Calculated properties

According to r²SCAN, harmonic, Cu2ZnSnSe2S2 in Fmm2, orthorhombic has a harmonic vibrational entropy at 298 K from r2SCAN of 280.8 J/(mol K), a r2SCAN maximum zone-center phonon frequency without the nonanalytic correction of 316 cm-1, a frequency of the leading phonon instability in r²SCAN (negative, 0 if no mode is unstable) of 0 cm-1, a lowest optical phonon frequency ω_opt(Γ) in r2SCAN (< 0 if imaginary) of 64 cm-1, a ⟨ω_ph⟩ (r2SCAN) of 169 cm-1 and a zero-point vibrational energy (ZPVE) from the r2SCAN meta-GGA of 31.4 meV atom⁻¹. According to PBEsol+DMFT, NiTi martensite (+3.6% [100]/[010] shear strain) has a linear specific heat coefficient γ of 2.834 mJ/(mol K²). According to r2SCAN, Ba3In4Al2 intermetallic in C2/m, monoclinic has an energy above hull (E_hull) of 45 meV atom⁻¹, an E_coh per atom of 3.03 eV per atom, a density of states at the Fermi energy of 0.54 per eV per atom, a bare Sommerfeld coefficient of 11.52 mJ/(mol K²) and a ρ_calc of 4.93 g/cm³. According to r2SCAN, BaNi3Al2 intermetallic in P6/mmm, hexagonal has an energy above hull (E_hull) of 217 meV atom⁻¹, an E_coh per atom of 4.13 eV per atom, a density of states at the Fermi energy of 0.37 per eV per atom, a bare Sommerfeld coefficient of 5.22 mJ/(mol K²) and a ρ_calc of 6.12 g/cm³. According to r2SCAN, BaRuRhAs2 in I-4m2 has an energy above hull (E_hull) of 0.0 meV atom⁻¹, an E_coh per atom of 4.81 eV per atom, a density of states at the Fermi energy of 0.41 per eV per atom, a bare Sommerfeld coefficient of 4.85 mJ/(mol K²) and a ρ_calc of 7.58 g/cm³. At the r2SCAN level, Sc2ZrAlN in P4/mmm shows an energy above hull (E_hull) of 36 meV atom⁻¹, an E_coh per atom of 5.55 eV per atom, a density of states at the Fermi energy of 0.49 per eV per atom, a bare Sommerfeld coefficient of 5.75 mJ/(mol K²) and a ρ_calc of 4.29 g/cm³. At the r2SCAN level, Ca2LaCu6 intermetallic in P6/mmm, hexagonal shows an energy above hull (E_hull) of 30 meV atom⁻¹, an E_coh per atom of 3.61 eV per atom, a density of states at the Fermi energy of 0.59 per eV per atom, a bare Sommerfeld coefficient of 12.51 mJ/(mol K²) and a ρ_calc of 5.56 g/cm³. At the r2SCAN level, ScPdPtAl intermetallic in F-43m, cubic shows an energy above hull (E_hull) of 21 meV atom⁻¹, an E_coh per atom of 5.46 eV per atom, a density of states at the Fermi energy of 0.44 per eV per atom, a bare Sommerfeld coefficient of 4.16 mJ/(mol K²), a ρ_calc of 9.73 g/cm³ and a ΔE_f with SOC of -1.096 eV per atom. According to r2SCAN, CaCu2Ge2 (calcium copper germanide) in P4/nmm, tetragonal has an energy above hull (E_hull) of 46 meV atom⁻¹, an E_coh per atom of 3.89 eV per atom, a density of states at the Fermi energy of 0.35 per eV per atom, a bare Sommerfeld coefficient of 4.10 mJ/(mol K²) and a ρ_calc of 6.02 g/cm³. According to PBEsol+DMFT, W4Mo4Cr in Fmmm has a linear specific heat coefficient γ of 13.392 mJ/(mol K²). According to r²SCAN+rVV10, Y6SbAs2Se3 in C2/m, monoclinic has an energy above hull (E_hull) of 16 meV atom⁻¹, an E_coh per atom of 5.49 eV per atom, a density of states at the Fermi energy of 0.34 per eV per atom, a bare Sommerfeld coefficient of 9.5 mJ/(mol K²), a ρ_calc of 5.78 g/cm³ and a ΔE_f with SOC of -1.903 eV per atom. According to r2SCAN, Hf3Ti2Pt3 intermetallic in P6_3/mcm, hexagonal has an energy above hull (E_hull) of 0.0 meV atom⁻¹, an E_coh per atom of 6.68 eV per atom, a density of states at the Fermi energy of 0.66 per eV per atom, a bare Sommerfeld coefficient of 12.40 mJ/(mol K²), a ρ_calc of 14.04 g/cm³ and a ΔE_f with SOC of -1.008 eV per atom. According to r2SCAN, Ti10Sn6Sb (titanium tin antimonide) in P-31m, trigonal has an energy above hull (E_hull) of 0.0 meV atom⁻¹, an E_coh per atom of 4.49 eV per atom, a density of states at the Fermi energy of 0.56 per eV per atom, a bare Sommerfeld coefficient of 22.4 mJ/(mol K²), a ρ_calc of 6.72 g/cm³ and a ΔE_f with SOC of -0.439 eV per atom. At the r²SCAN+rVV10 level, amorphous Si81P19 oxide (remark: a learned potential made the glass) shows a phonon contribution to the entropy at room temperature of 1.70 k_B per atom and a ZPVE of 106 meV atom⁻¹. At the PBEsol+DMFT level, PdPtGeSi in Pmc2_1, orthorhombic shows a linear specific heat coefficient γ of 2.336 mJ/(mol K²). According to r2SCAN, LaIn7 intermetallic in Fm-3m, cubic has an energy above hull (E_hull) of 61 meV atom⁻¹, an E_coh per atom of 2.84 eV per atom, a density of states at the Fermi energy of 0.52 per eV per atom, a bare Sommerfeld coefficient of 9.76 mJ/(mol K²) and a ρ_calc of 7.21 g/cm³.